Calculations on Hf3ZrO8 (I-42m) with DFT-r2SCAN yield a unit-cell volume of 267.5 Å³ and a number of formula units Z of 2.

With DFT-PBE, we obtain for BaYPb (Pnma) a unit cell volume of 450.4 Å³ and a number of atoms in the cell of 12.

Calculations on RuCo2Ir2ZnGa2 (P4mm) with DFT-r2SCAN yield a unit cell volume of 105.1 Å³ and a number of formula units Z of 1.

With PET-MAD-S 1.6 (machine-learned potential), we obtain for TiIn (R-3m) a unit cell volume (hexagonal axes, 6 atoms) of 118.1 Å³.

Calculations on LiSmTe2 (R-3m) with r2SCAN+rVV10 yield a volume of the unit cell (hexagonal axes, 12 atoms) of 352.7 Å³.

Calculations on LaYScAlO6 (R3) with DFT (LDA) yield a conventional cell volume (hexagonal axes, 30 atoms) of 358.5 Å³.

Calculations on Rb4HgCl6 (Im-3m) with r2SCAN+rVV10 yield a unit cell volume (Z = 2) of 774.0 Å³.

With SCAN+rVV10, we obtain for ScSnTe3 (P-31m) a volume of the conventional unit cell (Z = 2) of 335.0 Å³.

With revPBE+D3, we obtain for monoclinic Cu6Sn5 a unit-cell volume of 752.0 Å³ and a number of atoms in the cell of 44.

With r2SCAN+rVV10, we obtain for Rb2OSeCl4 (Cmcm) a unit cell volume of 891.2 Å³ and a number of formula units Z of 4.

Calculations on As3SeS5I (P-1) with r2SCAN+D4 yield a volume of the conventional unit cell (20 atoms) of 592.4 Å³.

Calculations on Sr2TiNbO6 (P4/mmm) with PET-MAD-S 1.6 (machine-learned potential) yield a unit cell volume (Z = 1) of 125.9 Å³.

With DFT-r2SCAN, we obtain for Ir8B8I (C2/m) a conventional cell volume of 1078 Å³, a number of formula units Z of 4 and a volume per atom of 15.85 Å³.

Calculations on HoVO4 (I41/amd) with revTPSS yield a unit-cell volume of 317.5 Å³ and a number of formula units Z of 4.

Calculations on ZrSe2 (P42/nmc) with AM05 yield a conventional cell volume of 139.8 Å³, a number of atoms in the cell of 6 and a volume per atom of 23.31 Å³.

Calculations on C13H9BrN2O2Se (P2_1/c) with rVV10 yield a cell volume V (112 atoms) of 1212 Å³.